MgCu$_2$SbS$_4$ (I$\bar{4}$2m, no. 121) by r²SCAN → unscreened plasma energy of free electrons 1.76 eV, least unscreened plasma energy over polarisations 1.30 eV, lowest plasmon 18.40 eV, interband onset 0.54 eV, sunlight absorbed by an opaque piece 74 %, daylight through a 10 nm film 57 %
Al$_2$ZrB$_6$ (P6/mmm, no. 191) by r²SCAN → unscreened plasma energy of free electrons 5.50 eV, least unscreened plasma energy over polarisations 4.60 eV, sunlight absorbed by an opaque piece 46 %, daylight through a 10 nm film 34 %, width of hyperbolic range 0.00 eV, mean interband ε2 from 800 to 2500 nm 22
Sn$_3$PdY$_3$Ge$_2$ (P$\bar{6}$2m, no. 189) by r²SCAN → unscreened plasma energy of free electrons 3.87 eV, least unscreened plasma energy over polarisations 2.96 eV, lowest plasmon 14.19 eV, plasmonic quality −ε1/ε2 at 633 nm 0.11, sunlight absorbed by an opaque piece 40 %, daylight through a 10 nm film 21 %
Pd$_5$Mg$_4$Sb$_4$ (R3m, no. 160) by r²SCAN → unscreened plasma energy of free electrons 4.76 eV, least unscreened plasma energy over polarisations 3.55 eV, lowest plasmon 1.98 eV, width of clear window above plasmon 0.00 eV, plasmonic quality −ε1/ε2 at 633 nm 0.27, sunlight absorbed by an opaque piece 41 %
MnNiGe (P-62m) by r²SCAN → unscreened plasma energy of free electrons 3.54 eV, least unscreened plasma energy over polarisations 3.41 eV, lowest plasmon 17.99 eV, sunlight absorbed by an opaque piece 46 %, daylight through a 10 nm film 25 %, width of hyperbolic range 0.00 eV
IrY$_3$O (Cmcm, no. 63) by r²SCAN → unscreened plasma energy of free electrons 2.40 eV, least unscreened plasma energy over polarisations 1.35 eV, lowest plasmon 5.71 eV, sunlight absorbed by an opaque piece 51 %, daylight through a 10 nm film 38 %, width of hyperbolic range 0.00 eV
Al$_5$Sr$_5$Si (P$\bar{6}$m2, no. 187) by r²SCAN → unscreened plasma energy of free electrons 2.46 eV, least unscreened plasma energy over polarisations 2.34 eV, lowest plasmon 11.48 eV, sunlight absorbed by an opaque piece 47 %, daylight through a 10 nm film 24 %, width of hyperbolic range 0.00 eV
Pt$_5$CaSb (R$\bar{3}$, no. 148) by r²SCAN → unscreened plasma energy of free electrons 2.43 eV, plasmonic quality −ε1/ε2 at 633 nm 0.07, sunlight absorbed by an opaque piece 39 %, daylight through a 10 nm film 19 %, width of hyperbolic range 0.00 eV, mean interband ε2 from 800 to 2500 nm 46
IrNiSrAs$_2$ (I$\bar{4}$m2, no. 119) by r²SCAN → unscreened plasma energy of free electrons 4.29 eV, least unscreened plasma energy over polarisations 4.23 eV, lowest plasmon 15.85 eV, plasmonic quality −ε1/ε2 at 633 nm 0.12, sunlight absorbed by an opaque piece 47 %, daylight through a 10 nm film 44 %
Zn$_2$Mg$_6$Sr (P4/mmm, no. 123) by r²SCAN → unscreened plasma energy of free electrons 6.44 eV, least unscreened plasma energy over polarisations 6.20 eV, lowest plasmon 10.83 eV, plasmonic quality −ε1/ε2 at 633 nm 1.1, sunlight absorbed by an opaque piece 19 %, daylight through a 10 nm film 22 %
MoNb$_2$ (I4/mmm, no. 139) by r²SCAN → unscreened plasma energy of free electrons 7.44 eV, least unscreened plasma energy over polarisations 6.53 eV, lowest plasmon 10.94 eV, plasmonic quality −ε1/ε2 at 633 nm 0.11, sunlight absorbed by an opaque piece 32 %, daylight through a 10 nm film 16 %
MnNbTi (I4mm, no. 107) by r²SCAN → unscreened plasma energy of free electrons 4.77 eV, least unscreened plasma energy over polarisations 3.94 eV, lowest plasmon 10.57 eV, sunlight absorbed by an opaque piece 39 %, daylight through a 10 nm film 10 %, width of hyperbolic range 0.00 eV